DFT results

CoNi3GeSi3 (space group R3), +3% biaxial strain in the (0001) plane | r2SCAN | unit-cell parameter a: 6.528 Å | unit-cell parameter c: 7.560 Å | density ρ: 6.997 g cm⁻³ | mean nearest-neighbour (NN) spacing: 2.351 Å | smallest first-neighbour distance of nickel: 2.359 Å | maximum first-shell bond length around nickel: 2.871 Å
Pd2CdIn5 (space group Amm2), at 3 GPa | MGGAC | density of states within about 0.2 eV of the Fermi energy: 0.283 states/eV per atom
La$_{3}$Al$_{2}$Sn$_{2}$(001) slab (space group Immm) | r2SCAN | E$_{vac}$ − E$_{F}$: 2.2 eV
Fe$_{4}$ZnC (space group C2/c) | r2SCAN | n(Fe 3d) per atom summed over filled states: 6.7 | Fe 3d-band center vs. E$_{F}$ (occupied states): -2.87 eV | n(Zn 3d) per atom summed over filled states: 10 | Zn 3d-band center vs. E$_{F}$ (occupied states): -7.62 eV | n(C 2p) per atom summed over filled states: 3.5 | C 2p-band center vs. E$_{F}$ (occupied states): -5.74 eV
Y2Ni3AlGe4 (space group P-4m2) | r2SCAN | g(E$_{F}$): 0.34 per eV per atom
NbV$_{2}$B$_{4}$ (space group Immm) | r2SCAN | ρλ product: 10.4 10⁻¹⁶ Ω m² | ρ$_{0λ}$ along the optimal transport axis: 8.5 10⁻¹⁶ Ω m² | (ρλ)_max (worst axis): 11.8 10⁻¹⁶ Ω m² | current spin polarization P (majority minus minority): 0.00 %
cubic perovskite thallium manganese chloride, point defect O$_{Cl}$, 1 in 18 | r²SCAN+rVV10 | net spin magnetic moment per cell: 1 Bohr magnetons | largest local spin magnetic moment μ$_{spin}$: 4.484 Bohr magnetons
amorphous Zr2Al2O7, In on Al's site, mean over sites | HSE06 (remark: this method missed its lab check; a learned potential made the glass; only 3 of 6 sites gave a value) | E$_{t}$ − E$_{V}$, vertical transition +1 → 0: 2.27 eV | vertical defect level below E$_{c}$, charge state +1 to 0: 3.21 eV | E$_{t}$ − E$_{V}$, vertical transition -1 → -2: 5.14 eV | vertical defect level below E$_{c}$, charge state -1 to -2: 0.09 eV